First-principles data

Crystal & Symmetry & System & Method & Remark & Result \\
\hline
Br4 Fr1 K1 Mn1 & P2$_1$/m & - & r²SCAN with spin–orbit coupling & - & magnetic anisotropy constant 0.018 MJ/m³; magnetic anisotropy energy 0.028 meV per magnetic atom \\
PbS$_2$ & P6$_3$mc & - & optB86b-vdW & - & density 6.34 g/cm³; energy above competing phases 369 meV/atom; states at Fermi level 0.21 per eV per atom \\
Rb$_2$K$_3$BaBr$_6$ & C2/m & - & r²SCAN+rVV10 & - & daylight through a 10 nm film 95 %; width of hyperbolic range 0.49 eV; mean interband ε2 from 800 to 2500 nm 0.53 \\
C$_{18}$H$_{16}$Cl$_2$ & P$\bar{1}$ & - & r²SCAN+rVV10 & - & mean Bader charge (C) -0.02 e; mean Bader charge (H) 0.05 e; mean Bader charge (Cl) -0.26 e \\
tetragonal AlInAs$_2$(112) [zincblende (110)] with a rhombohedral PtTe(0001) overlayer & - & - & r²SCAN+rVV10 & this method failed a lab check: work of separation & work of separation 0.39 J/m² \\
La$_6$Ge$_2$AsSe$_3$ & C2/m & - & r²SCAN+rVV10 & - & states at the Fermi level per eV per atom of its element (Se 4p) 0.038 \\
film of tetragonal Ba$_2$OTe(001) on tetragonal Si$_3$Ge(110) [diamond structure (100)] & - & - & r²SCAN+rVV10 with HSE06 band edges & - & valence offset (film less substrate) -1.06 eV; conduction offset (film less substrate) 0.534 eV \\
B2 WMo & - & (111) surface, top layer W, then Mo & r2SCAN meta-GGA & - & work function 4.2 eV \\
La$_3$Cu$_2$Au$_4$ & C2/m & - & r2SCAN meta-GGA & - & formation energy -0.7 eV per atom \\
Rb$_2$CeNpS$_6$ & Fm$\bar{3}$m & - & r²SCAN+rVV10 & - & calculated band gap 0.5 eV \\
Sr2InAlS5 & Cmc21 & - & r2SCAN meta-GGA & - & electron density of states mass 0.43 m_e; effective density of conduction states at 300 K 7.1e+18 per cm³; distance to the next conduction band 0.26 eV; hole mass 2.5 m_e; hole density of states mass 2.8 m_e; effective density of valence states at 300 K 1.2e+20 per cm³ \\
SrFeO$_4$ & I4$_1$/a & - & r2SCAN meta-GGA & - & density 4.18 g/cm³; energy above competing phases 69 meV/atom; cohesive energy 4.81 eV/atom \\